Computed values

| compound | space group | method | result |
|---|---|---|---|
| ordered CdS0.4Se0.4Te0.2 | I-4m2 | Stillinger-Weber (force field) | unit cell volume (20 atoms) 552.9 Å³; volume per atom 27.65 Å³ |
| ordered ZnSe0.25S0.75 | R3m | HSE06 | unit cell volume (hexagonal axes) 497.5 Å³; number of atoms in the cell 24 |
| TlBiS2 | R-3m | PET-OMat-S (machine-learned potential) | cell volume (hexagonal axes) 332.6 Å³; number of formula units Z 3 |
| ordered KAgSe0.5Te0.5 | P-6m2 | PBEsol | volume of the conventional unit cell 172.9 Å³; number of atoms in the cell 6 |
| Co2PtAl4 | Imm2 | SevenNet-l3i5 (machine-learned potential) | unit cell volume (Z = 2) 194.2 Å³ |
| CuGaSSe | Pmm2 | PET-MAD-S 1.6 (machine-learned potential) | unit-cell volume (4 atoms) 80.68 Å³; volume per atom 20.17 Å³ |
| Ti2TaSi2 | P4/mbm | revTPSS | volume of the conventional unit cell (Z = 2) 149.5 Å³ |
| AgInBi | Imm2 | PBEsol | volume of the unit cell (Z = 2) 144.5 Å³ |